Calculations on Ba4RhI4 (C2/m) with r2SCAN+rVV10 yield a N(EF) including spin-orbit coupling of 0.32 per eV per atom.

With r2SCAN meta-GGA, we obtain for tetragonal As2CaIrRh (No. 119) a N(EF) including spin-orbit coupling of 0.40 per eV per atom.

Calculations on monoclinic HfSc2 (No. 12) with r2SCAN meta-GGA yield a N(EF) including spin-orbit coupling of 0.78 per eV per atom and an atomization energy per atom with SOC of 4.67 eV atom⁻¹.

With r2SCAN meta-GGA, we obtain for orthorhombic ordered Hf0.75Ti0.25In (No. 53) a N(EF) including spin-orbit coupling of 0.70 per eV per atom.

Calculations on monoclinic Ni2Rh2W (No. 12) with r2SCAN meta-GGA yield a N(EF) including spin-orbit coupling of 1.16 per eV per atom and an atomization energy per atom with SOC of 5.53 eV atom⁻¹.

Calculations on orthorhombic BIrMgPt (No. 38) with r2SCAN meta-GGA yield a N(EF) including spin-orbit coupling of 0.22 per eV per atom and an atomization energy per atom with SOC of 5.37 eV atom⁻¹.

With r2SCAN meta-GGA, we obtain for monoclinic GaPt6Zn3 (No. 11) a N(EF) including spin-orbit coupling of 0.36 per eV per atom.

With r2SCAN meta-GGA, we obtain for cubic Ga4W (No. 229) a N(EF) including spin-orbit coupling of 0.04 per eV per atom.

Calculations on hexagonal CHf2Sb (No. 194) with r2SCAN meta-GGA yield a N(EF) including spin-orbit coupling of 0.43 per eV per atom.

With r2SCAN meta-GGA, we obtain for La7Rh2Te2 (Cm) a N(EF) including spin-orbit coupling of 0.67 per eV per atom.

With r2SCAN meta-GGA, we obtain for tetragonal HPtZr (No. 129) a N(EF) including spin-orbit coupling of 0.30 per eV per atom and an atomization energy per atom with SOC of 5.25 eV atom⁻¹.

Calculations on orthorhombic AgAu2Sc (No. 59) with r2SCAN meta-GGA yield a N(EF) including spin-orbit coupling of 0.45 per eV per atom.